{"formula": "Ir1 Rh1 Ti4", "sg": "C2/m, #12", "xc": "DFT-r2SCAN", "field gradient Vzz (Rh) [×10²¹ V/m²]": -1.30}
{"formula": "Na1 Si6", "sg": "Cmcm, #63", "xc": "DFT-r2SCAN", "width of hyperbolic range [eV]": 0.47, "mean interband ε2 from 800 to 2500 nm": 13}
{"formula": "L12 LaPb3", "sg": "Pm-3m", "xc": "DFT-r2SCAN", "bulk modulus [GPa]": 52}
{"formula": "Nb4Sn3", "sg": "I4/mmm", "xc": "vdW-DF3-opt2", "density of states within about 0.2 eV of the Fermi level [states/eV per atom]": 0.668}
{"formula": "Cs4K3RbTe4", "sg": "P-43m", "xc": "MACE-MPA-0 (machine-learned potential)", "formation energy [eV per atom]": -1.0}
{"formula": "Ge4 In1 La2 Pd3", "sg": "P-4m2, #115", "xc": "DFT-r2SCAN", "elastic constant (C11) [GPa]": 151, "elastic constant (C12) [GPa]": 64.0, "elastic constant (C13) [GPa]": 87.8, "elastic constant (C33) [GPa]": 149, "elastic constant (C44) [GPa]": 45.1, "elastic constant (C66) [GPa]": 33.9}
{"formula": "ThSiS", "sg": "I4/mmm", "case": "electrons", "xc": "HSE06 with spin–orbit coupling", "highest power factor over relaxation time (300 K) [×10¹⁰ W/(m K² s)]": 63, "highest power factor over relaxation time (600 K) [×10¹⁰ W/(m K² s)]": 76}
{"formula": "Ir2 Ru1", "sg": "P-3m1, #164", "xc": "DFT-r2SCAN", "interband ε2 (0.5 eV)": 128, "interband ε2 (0.75 eV)": 78, "interband ε2 (1 eV)": 58, "interband ε2 (1.25 eV)": 47, "interband ε2 (1.5 eV)": 46, "interband ε2 (2 eV)": 40}